First-principles data

WC predicts that chalcopyrite copper indium ditelluride has a conventional cell volume of 485.6 Å³ and a number of atoms in the cell of 16.

PET-OMAD-S (machine-learned potential) predicts that CuLuSrSe₂S [Cmc2₁] has a unit cell volume (24 atoms) of 536.2 Å³.

r2SCAN meta-GGA predicts that Ir₃Mn [Pm3̄m] has a volume of the unit cell of 55.72 Å³ and a number of atoms in the cell of 4.

DFT (PBE) gives YLuO₃ [R3̄] a unit cell volume (hexagonal axes) of 430.5 Å³, a number of atoms in the cell of 30 and a volume per atom of 14.35 Å³.

r2SCAN+SOC predicts that MoAlSb [I4mm] has a cell volume of 102.3 Å³ and a number of atoms in the cell of 6.

PET-OMAD-S (machine-learned potential) gives Cd₄PbS₄Se [I4̄m2] a cell volume V of 544.0 Å³ and a number of formula units Z of 2.

r2SCAN meta-GGA predicts that CaMg2Rh [Pnma] has a conventional cell volume (Z = 4) of 348.9 Å³.

r2SCAN meta-GGA gives Al₅AuPtBa [Imm2] a unit cell volume (Z = 2) of 322.1 Å³.